DFT results

compound  space group  method  E above hull [meV atom⁻¹]  cohesion energy [eV/atom]  density of states at the Fermi level [per eV per atom]  γ_bare [mJ/(mol K²)]  mass per unit volume [g/cc]
YRu2GeP  #107  r2SCAN  0.0  5.76  0.32  3.80  7.92